HfSiS(001) (P4/nmm) on ZrSiS(001) (P4/nmm)
functional: r2SCAN+rVV10
interface separation energy: 1.23 J m-2
minimum distance across the interface d_min: 2.80 Å
contact potential difference V_CPD: -0.0665 eV

RbNdO2(0001) (R-3m) on SnO2(100) (P42/mnm)
functional: r2SCAN+rVV10
interface separation energy: 0.540 J m-2
minimum distance across the interface d_min: 2.96 Å
interface dipole: -3.95 eV

Ta(110) (Im-3m) on Si3Ge(112) (P-4m2) [diamond structure (110)]
functional: r2SCAN+rVV10
remark: this method failed a lab check: work of separation
interface separation energy: 3.82 J m-2

MoC(11-20) (P-6m2) on Zr(0001) (P63/mmc)
functional: r2SCAN+rVV10
interface separation energy: 4.72 J m-2
minimum distance across the interface d_min: 2.13 Å
contact potential difference V_CPD: -0.10 eV

Cr(110) on Mo2C(101) (ζ-Fe2N structure)
functional: r2SCAN+rVV10
work of interfacial separation per unit area: 4.18 J m-2
work of adhesion (limited to the metal's work of cohesion): 4.18 J m-2
wetting angle: 70.5 °
metal–substrate distance: 1.51 Å

C2/m As2Te3(100) on P63/mmc MoSe2(0001)
functional: r2SCAN+rVV10
interface separation energy: 0.209 J m-2
minimum distance across the interface d_min: 3.47 Å
interface dipole: -0.131 eV

Pnma Ca2SiO4(100) on Fd-3m Ge(110)
functional: r2SCAN+rVV10
interface separation energy: 0.669 J m-2
minimum distance across the interface d_min: 1.96 Å
interface dipole: -2.14 eV

K(110) on B-ended MgB2(10−14) (aluminium diboride structure)
functional: r2SCAN+rVV10
work of interfacial separation per unit area: 1.10 J m-2
work of adhesion (limited to the metal's work of cohesion): 0.26 J m-2
wetting angle: 0 °
metal–substrate distance: 1.61 Å

WSe2(0001) (P63/mmc) on Na2S5(110) (Pnma)
functional: r2SCAN+rVV10
interface separation energy: 0.20 J m-2
minimum distance across the interface d_min: 3.03 Å
interface dipole: 0.21 eV

I4/mmm Ca4P2O(001) on F-43m BAs(110)
functional: r2SCAN+rVV10
interface separation energy: 0.47 J m-2
minimum distance across the interface d_min: 2.96 Å
interface dipole: -1.04 eV

TiAl(001) (P4/mmm) on ZnO(10-10) (P63mc)
functional: r2SCAN+rVV10
remark: this method failed a lab check: work of separation
interface separation energy: 3.25 J m-2

AgGaS2(101) (I-42d) on ZnSe(110) (F-43m)
functional: r2SCAN+rVV10
interface separation energy: 0.396 J m-2
minimum distance across the interface d_min: 2.38 Å
interface dipole: -0.169 eV

Ni3Sn4(100) (C2/m) on Nb2B3(010) (Cmcm)
functional: r2SCAN+rVV10
interface separation energy: 3.92 J m-2
minimum distance across the interface d_min: 2.13 Å
contact potential difference V_CPD: 0.151 eV

F-43m ZnS(110) on R-3m KNdS2(0001), fit 4
functional: r2SCAN+rVV10
interface separation energy: 0.158 J m-2
minimum distance across the interface d_min: 3.29 Å
interface dipole: 0.831 eV

SrCaSn(100) (Pnma) on Sr3P2O8(0001) (R-3m)
functional: r2SCAN+rVV10
interface separation energy: 1.04 J m-2
minimum distance across the interface d_min: 2.55 Å
interface dipole: 1.93 eV

Pb(001) on Mo2C(110) (ζ-Fe2N structure)
functional: r2SCAN+rVV10
work of interfacial separation per unit area: 2.15 J m-2
work of adhesion (limited to the metal's work of cohesion): 0.93 J m-2
wetting angle: 0 °
metal–substrate distance: 1.78 Å

CuTe(001) (Pmmn) on AlN(10-10) (P63mc)
functional: r2SCAN+rVV10
remark: this method failed a lab check: work of separation
interface separation energy: 0.439 J m-2

ThTe(100) (Pm-3m) on HfTe5(010) (Cmcm)
functional: r2SCAN+rVV10
interface separation energy: 2.70 J m-2
minimum distance across the interface d_min: 3.10 Å
contact potential difference V_CPD: -0.56 eV

SrTl(110) (Pm-3m) on SrAgP(10-10) (P63/mmc)
functional: r2SCAN+rVV10
remark: this method failed a lab check: work of separation
interface separation energy: 0.90 J m-2

Zn(0001) (P63/mmc) on AgGaSe2(101) (I-42d)
functional: r2SCAN+rVV10
remark: this method failed a lab check: work of separation
interface separation energy: 0.792 J m-2

Sb(0001) in contact with orthorhombic perovskite-structured LaScO3(001)
functional: r2SCAN+rVV10
remark: this method failed a lab check: a work of adhesion's change between two substrates
work of interfacial separation per unit area: 0.38 J m-2
work of adhesion (limited to the metal's work of cohesion): 0.38 J m-2

Cmcm SrSn(010) on Fm-3m CaF2(111)
functional: r2SCAN+rVV10
remark: this method failed a lab check: work of separation
interface separation energy: 0.438 J m-2

PtGe2(101) (Pnnm) on TaN(100) (Fm-3m)
functional: r2SCAN+rVV10
interface separation energy: 2.32 J m-2
minimum distance across the interface d_min: 2.47 Å
contact potential difference V_CPD: 1.37 eV

Hf2S(10-12) (P63/mmc) on AgInO2(01-12) (R-3m)
functional: r2SCAN+rVV10
remark: this method failed a lab check: work of separation
interface separation energy: 4.29 J m-2

SrHg(111) (Pm-3m) on Ru(0001) (P63/mmc)
functional: r2SCAN+rVV10
interface separation energy: 2.46 J m-2
minimum distance across the interface d_min: 2.81 Å
contact potential difference V_CPD: -1.98 eV

Au(111) in contact with fluorite-structured CaF2(111)
functional: r2SCAN+rVV10
remark: this method failed a lab check: a work of adhesion's change between two substrates
work of interfacial separation per unit area: 0.42 J m-2
work of adhesion (limited to the metal's work of cohesion): 0.42 J m-2
wetting angle: 131 °

PaAs(100) (Fm-3m) on TiSb2(110) (I4/mcm)
functional: r2SCAN+rVV10
interface separation energy: 1.42 J m-2
minimum distance across the interface d_min: 2.85 Å
contact potential difference V_CPD: -1.48 eV

Mo3Ga(111) (Pm-3n) on V2O5(001) (P21/m)
functional: r2SCAN+rVV10
remark: this method failed a lab check: work of separation
interface separation energy: 3.03 J m-2

Sb(0001) (R-3m) on Mo2GaC(0001) (P63/mmc)
functional: r2SCAN+rVV10
interface separation energy: 2.25 J m-2
minimum distance across the interface d_min: 2.67 Å
contact potential difference V_CPD: -0.73 eV

HfS2(0001) (P-3m1) on GaSe(0001) (P63/mmc)
functional: r2SCAN+rVV10
interface separation energy: 0.274 J m-2
minimum distance across the interface d_min: 3.79 Å
interface dipole: 0.00748 eV

HfMo2(111) (Fd-3m) on NdSb(100) (Fm-3m)
functional: r2SCAN+rVV10
interface separation energy: 2.43 J m-2
minimum distance across the interface d_min: 2.70 Å
contact potential difference V_CPD: 0.79 eV

Ti3AlN(100) (Pm-3m) on ZrN(100) (Fm-3m)
functional: r2SCAN+rVV10
interface separation energy: 2.35 J m-2
minimum distance across the interface d_min: 2.08 Å
contact potential difference V_CPD: 1.62 eV